r²SCAN+rVV10 run on La2FeTe4 (Pbam, #55) finished: largest atomic moment = 3.41 μB, magnetisation = 0.00 T, lead of parallel spins over the best other order = -28 meV per magnetic atom